With HSE06 + spin-orbit coupling, we obtain for CsCu2Sc3Te6 (C2/m) a undoped Seebeck coefficient (third, 300 K) of 215 μV/K, a undoped Seebeck coefficient (third, 600 K) of 126 μV/K and a undoped Seebeck coefficient (third, 900 K) of 115 μV/K.
With HSE06 + spin-orbit coupling, we obtain for Y₂CuInS₄ (Cmcm, no. 63) a undoped Seebeck coefficient (a, 900 K) of -349 μV/K, a undoped Seebeck coefficient (b, 900 K) of 152 μV/K and a undoped Seebeck coefficient (c, 900 K) of 727 μV/K.